Simulation summary

We ran r2SCAN+rVV10 on Ag3 Bi1 Se4 in P2/c, No. 13 and found that its volume of the unit cell (16 atoms) is 382.6 Å³.
We ran r²SCAN on YTi5N4 in C2/m and found that its volume of the unit cell (20 atoms) is 248.0 Å³.
We ran r2SCAN+rVV10 on Ir1 Si1 Sr1 in P4/nmm, No. 129 and found that its volume of the unit cell (6 atoms) is 144.3 Å³ and its volume per atom is 24.05 Å³.
We ran SevenNet-0 (machine-learned potential) on Cs2AgBiCl6 double perovskite and found that its volume of the unit cell (40 atoms) is 1316 Å³.
When Ti3VC4 in Pm-3m is calculated with r²SCAN, the volume of the unit cell is 78.32 Å³ and the number of formula units Z is 1.
When B3 Ga7 in P-3m1, No. 164 is calculated with r²SCAN, the volume of the unit cell (10 atoms) is 147.8 Å³.
We ran PBE+D4 on Ga1 P1 and found that its volume of the unit cell is 160.3 Å³, its number of atoms in the cell is 8 and its volume per atom is 20.04 Å³.
We ran GGA-PBEsol on Pd4 W1 in R-3m, No. 166 and found that its volume of the unit cell (hexagonal axes, Z = 3) is 221.0 Å³.